Simulation summary

DFT-r2SCAN run on Cs3PbZn2F9 (P-3m1) finished: unit cell volume (15 atoms) = 255.2 Å³
DFT-r2SCAN run on ZnCl2 (zinc chloride) (R-3m) finished: unit cell volume (hexagonal axes, Z = 3) = 199.8 Å³, volume per atom = 22.20 Å³
DFT-PBEsol run on CuRuTi2 (P4/mmm) finished: unit cell volume = 56.22 Å³, number of atoms in the cell = 4
r2SCAN+rVV10 run on SrHg3 (P63/mmc) finished: unit cell volume = 210.8 Å³, number of formula units Z = 2
DFT-r2SCAN run on Mg4Sn3 (Immm) finished: unit cell volume (14 atoms) = 325.5 Å³, volume per atom = 23.25 Å³
DFT-r2SCAN run on SnPtLiNa (F-43m) finished: unit cell volume = 281.1 Å³, number of formula units Z = 4, volume per atom = 17.57 Å³
r2SCAN+rVV10 run on Mg2Ca25O27 (R-3m) finished: unit cell volume (hexagonal axes) = 2161 Å³, number of formula units Z = 3
r2SCAN+rVV10 run on CdNa2S2 (P2/m) finished: unit cell volume (10 atoms) = 221.0 Å³